Calculated properties

Crystal, Symmetry, Theory, Ratio of absorption cross-section to particle volume for a small sphere suspended in water at wavelengths of 400 to 700 nm [μm²/μm³], Ratio of absorption cross-section to particle volume for a small sphere suspended in water at wavelengths of 700 to 1350 nm [μm²/μm³]
Ag₆Mg₅, Immm, r2SCAN, 12, 1.8